According to DFT (r2SCAN), Zr4V3CrGe4 in #12 has a mean separation ⟨d⟩ between vanadium and its 8 closest neighbors of 2.622 Å and a mean separation ⟨d⟩ between chromium and its 8 closest neighbors of 2.615 Å.